First-principles data

Formula & Symmetry & Method & Electron mean free path λ at 300 K (r2SCAN) [nm] \\
\hline
KMgB4 & P6/mmm & phonons alone in r²SCAN, at 300 K & 10.1 \\
scandium germanide Sc$_{5}$Ge$_{3}$ & P6$_{3}$/mcm, hexagonal & phonons alone in r²SCAN, at 300 K & 4.5 \\
Er2CuGa & P4/mmm & phonons alone in r²SCAN, at 300 K & 4.5 \\